According to DFT (r2SCAN), Cd₂AgGaTe₄ (I4̄2m, No. 121) has a lowest optical phonon at the zone centre (negative if imaginary) of 32.49 cm⁻¹, a mean linear thermal expansion coefficient at 300 K of 7.066 10⁻⁶/K, a mean Grüneisen parameter at 300 K of 0.744, a heat capacity at constant pressure at 300 K of 195.12 J/(mol K) and an entropy at 298.15 K of 370.72 J/(mol K).
At the DFT (r2SCAN) level, Zr₂Co₃Cu (P6₃/mmc, No. 194) shows an energy above hull of 61 meV/atom, a cohesive energy of 5.10 eV/atom, a states at Fermi level of 1.01 per eV per atom, an unenhanced Sommerfeld coefficient of 14.22 mJ/(mol K²) and a density of 8.19 g/cm³.
At the DFT (r2SCAN) level, BaMgIn₆ (P4/mmm, No. 123) shows an energy above hull of 30 meV/atom, a cohesive energy of 2.60 eV/atom, a states at Fermi level of 0.30 per eV per atom, an unenhanced Sommerfeld coefficient of 5.60 mJ/(mol K²) and a density of 6.09 g/cm³.
At the DFT (r2SCAN) level, silver thioantimonite (Ag3SbS3) (P2₁/c, No. 14) shows a vibrational entropy (50 K) of 65.8 J/(mol K), a vibrational entropy (100 K) of 134.4 J/(mol K), a vibrational entropy (200 K) of 230.3 J/(mol K), a vibrational entropy (298 K) of 294.0 J/(mol K), a vibrational entropy (600 K) of 412.3 J/(mol K) and a vibrational entropy (1000 K) of 500.5 J/(mol K). Experimentally, Ag3SbS3 (R3c) has a standard entropy of 309.2 J/(mol K) (298 K, EMF).
According to DFT (r2SCAN), Sc4Cu3Ga16 (P4/mmm) has an energy above hull of 47 meV/atom, a cohesive energy of 3.53 eV/atom, a states at Fermi level of 0.37 per eV per atom, an unenhanced Sommerfeld coefficient of 20.0 mJ/(mol K²) and a density of 6.44 g/cm³.
According to r2SCAN, harmonic, at constant volume, L12 TiNi₃ (Pm3̄m, No. 221) has a harmonic heat capacity at 298 K by r2SCAN of 91.2 J/(mol K). Experimentally, TiNi3 (P63/mmc) has a heat capacity of 93.5 J/(mol K) (298 K).
At the a learned potential, quasi-harmonic to first order, at constant pressure, without any electrons' part, on a structure that the potential relaxed and DFT didn't level, diplatinum silicide (Pt2Si) (I4/mmm, No. 139) shows a heat capacity at constant pressure at 300 K by a learned potential of 69.3 J/(mol K).
At the DFT (r2SCAN) level, BaSrSn (Pnma) shows a vibrational entropy (50 K) of 35.4 J/(mol K), a vibrational entropy (100 K) of 76.2 J/(mol K), a vibrational entropy (200 K) of 124.8 J/(mol K), a vibrational entropy (298 K) of 153.9 J/(mol K), a vibrational entropy (600 K) of 205.8 J/(mol K) and a vibrational entropy (1000 K) of 243.9 J/(mol K).
At the r2SCAN+U level, CuCo₂(AsO₄)₂ (P1̄, No. 2) shows a vibrational entropy (50 K) of 17 J/(mol K), a vibrational entropy (100 K) of 65 J/(mol K), a vibrational entropy (200 K) of 166 J/(mol K), a vibrational entropy (298 K) of 252 J/(mol K), a vibrational entropy (600 K) of 442 J/(mol K) and a vibrational entropy (1000 K) of 597 J/(mol K).
At the DFT (r2SCAN) level, Sc₂Nb₃Ge₄ (Pnma, No. 62) shows an energy above hull of 0.0 meV/atom, a cohesive energy of 5.55 eV/atom, a states at Fermi level of 0.33 per eV per atom, an unenhanced Sommerfeld coefficient of 7.02 mJ/(mol K²) and a density of 6.90 g/cm³.
According to DFT (r2SCAN), RbMnOSe (Pmmn, No. 59) has an energy above hull of 176 meV/atom, a cohesive energy of 3.75 eV/atom, a states at Fermi level of 0.12 per eV per atom, an unenhanced Sommerfeld coefficient of 1.08 mJ/(mol K²) and a density of 4.35 g/cm³.
According to DFT (r2SCAN), Y₂MnCuC (P4/mmm, No. 123) has an energy above hull of 16 meV/atom, a cohesive energy of 4.89 eV/atom, a states at Fermi level of 0.40 per eV per atom, an unenhanced Sommerfeld coefficient of 4.70 mJ/(mol K²) and a density of 5.48 g/cm³.
At the r2SCAN+rVV10 level, iridium(III) bromide (IrBr3) (C2/m, No. 12) shows an isochoric heat capacity (50 K) of 34.4 J/(mol K), an isochoric heat capacity (100 K) of 68.0 J/(mol K), an isochoric heat capacity (200 K) of 89.6 J/(mol K), an isochoric heat capacity (298 K) of 94.8 J/(mol K), an isochoric heat capacity (600 K) of 98.4 J/(mol K) and an isochoric heat capacity (1000 K) of 99.2 J/(mol K). When IrBr3 (C2/m) is measured, the heat capacity is 105.5 J/(mol K) (298.15 K).
At the r2SCAN+U level, Ag₂FeGaO₄ (P3̄m1, No. 164) shows a vibrational entropy (50 K) of 16.0 J/(mol K), a vibrational entropy (100 K) of 52.0 J/(mol K), a vibrational entropy (200 K) of 122.4 J/(mol K), a vibrational entropy (298 K) of 180.8 J/(mol K), a vibrational entropy (600 K) of 304.0 J/(mol K) and a vibrational entropy (1000 K) of 401.6 J/(mol K).
According to PBEsol+DMFT, TaRu3O8 (R-3) has an electronic heat capacity coefficient γ of 121.4 mJ/(mol K²).
According to DFT (r2SCAN), Ca₂Rh₃Ir₂B₄ (Fmmm, No. 69) has an energy above hull of 52 meV/atom, a cohesive energy of 6.09 eV/atom, a states at Fermi level of 0.36 per eV per atom, an unenhanced Sommerfeld coefficient of 9.5 mJ/(mol K²), a density of 8.97 g/cm³ and a formation energy with spin-orbit coupling of -0.670 eV/atom.
At the DFT (r2SCAN) level, Zr₃CBiN (P3̄m1, No. 164) shows an energy above hull of 110 meV/atom, a cohesive energy of 6.36 eV/atom, a states at Fermi level of 0.44 per eV per atom, an unenhanced Sommerfeld coefficient of 6.18 mJ/(mol K²), a density of 8.59 g/cm³ and a formation energy with spin-orbit coupling of -1.059 eV/atom.
At the DFT (r2SCAN) level, Nb₆NiGa (Pm3̄, No. 200) shows an energy above hull of 63 meV/atom, a cohesive energy of 5.90 eV/atom, a states at Fermi level of 0.95 per eV per atom, an unenhanced Sommerfeld coefficient of 17.84 mJ/(mol K²) and a density of 8.50 g/cm³.
According to r2SCAN+rVV10, CsDyZnTe₃ (Cmcm, No. 63) has an isochoric heat capacity (50 K) of 85.2 J/(mol K), an isochoric heat capacity (100 K) of 125.4 J/(mol K), an isochoric heat capacity (200 K) of 142.8 J/(mol K), an isochoric heat capacity (298 K) of 146.4 J/(mol K), an isochoric heat capacity (600 K) of 148.8 J/(mol K) and an isochoric heat capacity (1000 K) of 149.4 J/(mol K).
According to DFT (r2SCAN), ordered ScIn₀.₈Ga₀.₂ (P4/mmm, No. 123) has an energy above hull of 13 meV/atom, a cohesive energy of 3.83 eV/atom, a states at Fermi level of 0.55 per eV per atom, an unenhanced Sommerfeld coefficient of 2.58 mJ/(mol K²) and a density of 5.81 g/cm³.
According to DFT (r2SCAN), Mn2Co2Ni2InAl (P-4m2) has an energy above hull of 42 meV/atom, a cohesive energy of 4.22 eV/atom, a states at Fermi level of 0.27 per eV per atom, an unenhanced Sommerfeld coefficient of 5.12 mJ/(mol K²) and a density of 7.99 g/cm³.
At the PBEsol+DMFT level, VSnSSe3 (Cm) shows an electronic heat capacity coefficient γ of 46.620 mJ/(mol K²).
According to r2SCAN+rVV10, InGeTe₃ (P2₁/m, No. 11) has an energy above hull of 109 meV/atom, a cohesive energy of 3.00 eV/atom, a states at Fermi level of 0.30 per eV per atom, an unenhanced Sommerfeld coefficient of 3.50 mJ/(mol K²), a density of 6.13 g/cm³ and a formation energy with spin-orbit coupling of -0.157 eV/atom.
According to DFT (r2SCAN), Sr₂ScMg₃Sn₄ (P4̄m2, No. 115) has an energy above hull of 63 meV/atom, a cohesive energy of 3.11 eV/atom, a states at Fermi level of 0.30 per eV per atom, an unenhanced Sommerfeld coefficient of 7.0 mJ/(mol K²), a density of 4.48 g/cm³ and a formation energy with spin-orbit coupling of -0.535 eV/atom.